Simulation summary

Task: estimate the HSE06 hybrid DFT result for Zr3N2 in R-3m (uniaxially strained by +2.4% along [1-100]).
Answer: lowest zone-center optical phonon frequency (negative if imaginary) 103.0 1/cm

Q: What does SOGGA give for Sc2SbTe in R-3m?
A: The lowest zone-center optical phonon frequency (negative if imaginary) is 122.8 1/cm.

Q: What does HSE06 hybrid DFT give for Y2AsBi in P4/nmm?
A: The lowest zone-center optical phonon frequency (negative if imaginary) is -46.60 1/cm.

Task: estimate the rVV10 result for Pd3TeS3Se2 in P3m1.
Answer: lowest zone-center optical phonon frequency (negative if imaginary) 35.11 1/cm

Q: What does B1WC give for CsKAsH in P3m1?
A: The lowest zone-center optical phonon frequency (negative if imaginary) is 43.49 1/cm.

Q: What does r2SCAN+D3(BJ) give for AlSiS3 in P-31m (lattice fixed to that of InSiS3)?
A: The lowest zone-center optical phonon frequency (negative if imaginary) is 133.6 1/cm.

Q: What does GGA-PBEsol give for Sc3Cu2Zn in P4/mmm (uniaxially strained by -1% along [110])?
A: The lowest zone-center optical phonon frequency (negative if imaginary) is 102.2 1/cm.

Task: estimate the HSE06 hybrid DFT result for Cd5Cu in Pmmm.
Answer: lowest zone-center optical phonon frequency (negative if imaginary) 32.82 1/cm

Task: estimate the MACE-MPA-0 (machine-learned potential) result for WPt6Sn in P4/mmm.
Answer: lowest zone-center optical phonon frequency (negative if imaginary) 52.33 1/cm

Task: estimate the SevenNet-0 (machine-learned potential) result for SrSbAsO6 in P312.
Answer: lowest zone-center optical phonon frequency (negative if imaginary) 117.5 1/cm

Task: estimate the r2SCAN+rVV10 result for GeIn2Te4 in R-3m.
Answer: lowest zone-center optical phonon frequency (negative if imaginary) -56.32 1/cm

Task: estimate the r2SCAN meta-GGA result for zirconium germanate (ZrGeO4) in I4_1/a ((100) plane strained biaxially by +1.6%, remaining dimensions unchanged).
Answer: lowest zone-center optical phonon frequency (negative if imaginary) 163.7 1/cm

Task: estimate the r2SCAN+D3(BJ) result for crystalline borazine (BNH2) (P = 1 GPa).
Answer: lowest zone-center optical phonon frequency (negative if imaginary) 59.85 1/cm

Q: What does GGA-PBEsol give for Ag6ZnGa in P4/mmm?
A: The lowest zone-center optical phonon frequency (negative if imaginary) is 75.39 1/cm.

Q: What does GGA-PBEsol give for Sc4PSe3 in Pm-3m ((111) plane strained biaxially by +2%, remaining dimensions unchanged)?
A: The lowest zone-center optical phonon frequency (negative if imaginary) is 71.51 1/cm.

Task: estimate the PET-OMat-S (machine-learned potential) result for HgZn2S3 in C2.
Answer: lowest zone-center optical phonon frequency (negative if imaginary) 43.71 1/cm, lattice thermal conductivity at 300 K, averaged over x, y and z 2.179 W/mK and directionally averaged lattice thermal conductivity at 300 K without isotope scattering 2.198 W/mK

Q: What does GGA-PBEsol give for L21 TiCu2Al (uniaxially strained by -1.5% along [110])?
A: The lowest zone-center optical phonon frequency (negative if imaginary) is 141.2 1/cm.

Task: estimate the SevenNet-0 (machine-learned potential) result for CaTi2Pt3 in P4/mmm (remark: doubtful: it relaxed to a cell whose proportions differ from the given one's by over 8%).
Answer: lowest zone-center optical phonon frequency (negative if imaginary) -35.66 1/cm

Q: What does GGA-PBEsol give for Hf2ZrVN4 in P-6m2?
A: The lowest zone-center optical phonon frequency (negative if imaginary) is 83.10 1/cm, the phonon-limited basal-plane resistivity at 300 K is 100.8 μΩ·cm, the c-axis electron-phonon resistivity at 300 K is 37.73 μΩ·cm, the λ is 0.889 and the mean free path le of conduction electrons at 300 K is 2.278 nm.

Task: estimate the HSE06 hybrid DFT result for YCoZnAl2 in I4mm.
Answer: lowest zone-center optical phonon frequency (negative if imaginary) 96.18 1/cm

Q: What does MACE-MPA-0 (machine-learned potential) give for TaNb2Si6 in C222?
A: The lowest zone-center optical phonon frequency (negative if imaginary) is 132.3 1/cm.

Q: What does r2SCAN meta-GGA give for Y2GeMoO8 in I-4?
A: The lowest zone-center optical phonon frequency (negative if imaginary) is 98.96 1/cm.

Q: What does r2SCAN meta-GGA give for CdPb2HgS3Se in Pm?
A: The lowest zone-center optical phonon frequency (negative if imaginary) is 11.58 1/cm.

Task: estimate the SevenNet-0 (machine-learned potential) result for TlGaF6 in R-3.
Answer: lowest zone-center optical phonon frequency (negative if imaginary) 105.8 1/cm